| Formula | Symmetry | Theory | Result |
|---|---|---|---|
| CsNb3O8 | P21/m | DFT-HSE06 | volume of the conventional unit cell (24 atoms) 420.7 Å³ |
| VMnAl2 | F-43m | DFT-r2SCAN | volume of the conventional unit cell 222.2 Å³; number of formula units Z 4 |